First-principles data

r²SCAN+U+rVV10 predicts that monoclinic Li₂Co(CO₃)₂·4H₂O (space group No. 15) has a formation energy per atom of -1.4 eV atom⁻¹.

DFT (r2SCAN) predicts that monoclinic zirconium niobium nitride Zr₃Nb₄N₈ (space group No. 8) has a density of 7.11 g/cm3 and an atomisation energy per atom of 6.93 eV atom⁻¹.